First-principles data

Th2ZrN3Br3 [Pmmn] was studied in r2SCAN+rVV10, where its unit-cell volume (18 atoms) equals 397.1 Å³.
titanium tritelluride [#123] was studied in SevenNet-0 (machine-learned potential), where its volume of the conventional unit cell equals 113.7 Å³ and its number of atoms in the cell equals 4.
Within CHGNet 0.3.0+D3(BJ) (machine-learned potential), ordered Cd0.25Mg0.5Zn0.25Te [#111] is found to have a unit cell volume (8 atoms) of 256.8 Å³ and a volume per atom of 32.10 Å³.
the strontium aluminum silicide SrAl2Si2 [#164] was studied in PBE, where its volume of the unit cell (5 atoms) equals 114.3 Å³.
Within PET-OMat-S (machine-learned potential), the Ni-Fe compound Ni3Fe4 [#12] is found to have a unit cell volume (14 atoms) of 161.6 Å³ and a volume per atom of 11.54 Å³.
the sodium copper sulfide NaCuS [#129] was studied in LDA, where its unit-cell volume (Z = 2) equals 93.73 Å³.
InFe7CN [#129] was studied in PBEsol, where its unit-cell volume equals 210.6 Å³, its number of formula units Z equals 2 and its volume per atom equals 10.53 Å³.
NiPtGeSi [#6] was studied in PET-OMat-S (machine-learned potential), where its conventional cell volume (Z = 2) equals 116.0 Å³ and its volume per atom equals 14.49 Å³.